crystal	space group	case	functional	electronic heat capacity coefficient γ [mJ/(mol K²)]
Ni-Au-In compound Ni2AuIn	P4/mmm, no. 123	-	PBEsol+DMFT	3.476
Ni-Au compound Ni4Au	C2/m, no. 12	on the lattice of Pt4Au	PBEsol+DMFT	140.05